Simulation summary

C40 molybdenum disilicide / r²SCAN / unit-cell volume 119.7 Å³ / number of formula units Z 3 / volume per atom 13.30 Å³
V$_2$Ir$_3$Ga in P4/mmm, tetragonal / r²SCAN / unit-cell volume 82.31 Å³ / number of atoms in the cell 6
Ti3Ru4Cu in R-3m / PBEsol / unit-cell volume (hexagonal axes, Z = 3) 328.4 Å³ / volume per atom 13.68 Å³
ZrCuIn$_2$ in P4/mmm, tetragonal / HSE06 / unit-cell volume (Z = 1) 78.13 Å³
Ca$_3$AlSi$_3$ in C2/m, monoclinic / r²SCAN / unit-cell volume 632.0 Å³ / number of formula units Z 4 / volume per atom 22.57 Å³
MgGa2Te4 in P-42m / PBEsol / unit-cell volume (7 atoms) 219.9 Å³
Pd4Cd3 in R-3 / PBEsol / unit-cell volume (hexagonal axes) 681.4 Å³ / number of formula units Z 6 / volume per atom 16.22 Å³
cubic Na3PSe4 in I-43m / r²SCAN / unit-cell volume (16 atoms) 390.1 Å³